Within DFT-r2SCAN, vulcanite CuTe is found to have a volume of the unit cell (4 atoms) of 96.60 Å³ and a volume per atom of 24.15 Å³. Within DFT-r2SCAN, BAl4As4Sb [No. 119] is found to have a unit cell volume (20 atoms) of 443.7 Å³. CdZn4S2Te3 [No. 8] was studied in PET-OMAD-S (machine-learned potential), where its cell volume equals 505.1 Å³, its number of formula units Z equals 2 and its volume per atom equals 25.25 Å³. Bi2Sb2S3Te3 [No. 10] was studied in rVV10, where its conventional cell volume equals 308.6 Å³ and its number of formula units Z equals 1. Nb2TaMo [No. 225] was studied in SevenNet-l3i5 (machine-learned potential), where its volume of the conventional unit cell equals 280.8 Å³ and its number of formula units Z equals 4. Within DFT-r2SCAN, Rb3CrMn2P3 [Cmme] is found to have a volume of the unit cell (Z = 4) of 892.4 Å³ and a volume per atom of 24.79 Å³. Cs12Hg12InSb11Se36 [No. 8] was studied in HSEsol, where its volume of the unit cell (Z = 2) equals 4563 Å³. Within r2SCAN+rVV10, Ag2ZnSiTe4 [I-4] is found to have a unit cell volume (16 atoms) of 469.5 Å³. KAg2PS4 [I-42m] was studied in DFT-HSE06, where its volume of the unit cell equals 371.3 Å³ and its number of atoms in the cell equals 16. Within MACE-MPA-0 (machine-learned potential), Mg3InLa2PtLi [Cm] is found to have a cell volume V of 782.4 Å³ and a number of formula units Z of 4. Within DFT-HSE06, CaAuSi [P4/nmm] is found to have a unit cell volume (Z = 2) of 130.3 Å³. HgS [No. 186] was studied in SevenNet-0+D3(BJ) (machine-learned potential), where its unit cell volume equals 208.4 Å³ and its number of atoms in the cell equals 8. InAl2Sb3 [No. 44] was studied in r2SCAN+rVV10, where its cell volume equals 370.1 Å³, its number of formula units Z equals 2 and its volume per atom equals 30.84 Å³. Ta3Ni2Ga [P-1] was studied in DFT-r2SCAN, where its volume of the unit cell (Z = 8) equals 701.3 Å³. MoSi [No. 198] was studied in PET-MAD-S 1.6 (machine-learned potential), where its volume of the conventional unit cell equals 113.4 Å³, its number of formula units Z equals 4 and its volume per atom equals 14.17 Å³. Within r2SCAN+rVV10, Rb2SmHoTe4 [No. 10] is found to have a cell volume of 297.0 Å³ and a number of atoms in the cell of 8.